Computed values

| compound | symmetry | system | method | remark | ε(0) | experiment |
|---|---|---|---|---|---|---|
| β-lithium iron phosphate | - | - | r2SCAN+U and HSE06 | - | 9 | - |
| NaLiSrSiO<sub>4</sub> | I-4 | ε<sub>biax</sub> = -3% in the (001) plane, all other strains zero | r²SCAN | - | 8 | - |
| GaSnIrS2 | Cm | - | r²SCAN | - | 16 | - |
| ordered LiMg<sub>0.5</sub>Cd<sub>0.5</sub>As | P-4m2 | - | GGA-PBEsol | doubtful | 16 | - |
| ordered MgSn<sub>0.5</sub>Si<sub>0.5</sub>N<sub>2</sub> | I-42m | pressurized to 8 GPa | r²SCAN | - | 8 | - |
| PtSiSb | Pbca | - | r²SCAN | - | 34 | - |
| sodium indium tungstate | P2/c | - | r²SCAN | - | 12 | - |
| CsGaS<sub>3</sub> | P2<sub>1</sub>/c | - | r²SCAN | - | 8 | - |
| SrCa<sub>2</sub>CoF<sub>8</sub> | P2/m | - | r2SCAN+U and HSE06 | - | 15 | - |
| BeZnSeTe | Pmm2 | -3% equibiaxial strain in (010) | GGA-PBEsol | doubtful | 10 | - |
| indium niobate | Cmcm | - | r2SCAN+D3(BJ) | - | 8 | - |
| scheelite-type barium tungstate | I4<sub>1</sub>/a | - | r²SCAN | - | 9 | static permittivity = 8.2 (ceramic, microwave) |
| KHClI | Pm | - | GGA-PBEsol | - | 5 | - |
| m-hafnium oxide | - | under +1.5% shear between [100] and [010] | GGA-PBEsol | - | 18 | unstrained HfO2 (monoclinic, P21/c): static permittivity = 18 (298 K, approximate) |
| SrNi(SO<sub>4</sub>)<sub>2</sub> | R-3 | - | r2SCAN+U and HSE06 | - | 8 | - |
| CdBe<sub>4</sub>S<sub>2</sub>Se<sub>3</sub> | Imm2 | -1.5% strain applied along the [010] axis | GGA-PBEsol | - | 9 | - |